Crystal & Space group & System & Method & Cell volume per atom [A^3/atom] \\
\hline
Hf2NbN & Cmmm & - & r²SCAN+SOC & 16.4 \\
CuSn$_2$ & I4/mcm, no. 140 & - & DFT (r2SCAN) & 20.8 \\
Sr8Fe2Ru2O13 & C2/m & - & r²SCAN+U & 14.8 \\
Ga$_3$Al$_2$N$_3$P$_2$ & R3m, no. 160 & - & DFT-PBEsol & 14.3 \\
Pt2In3 & P-3m1 & - & SevenNet-0 (machine-learned potential) & 20.9 \\
Cu$_2$ZnO$_4$ & I4$_1$/a, no. 88 & -2.4% isotropic strain within the (001) plane & DFT (r2SCAN) & 9.4 \\
BaHgTe$_2$ & Pa$\bar{3}$, no. 205 & - & r²SCAN+rVV10 & 39.2 \\
IrPtGe$_2$Si$_2$ & R$\bar{3}$m, no. 166 & - & DFT (r2SCAN) & 16.6 \\
Sn2TeO5 & P-421c & - & hybrid DFT (HSE06) & 18.2 \\
NiCu$_3$Au$_4$ & Pmmm, no. 47 & - & DFT (r2SCAN) & 14.3 \\
PtAu$_2$Zn & I$\bar{4}$m2, no. 119 & - & HSEsol & 15.6 \\
IrPd3Ga4 & R3 & - & DFT (r2SCAN) & 14.6 \\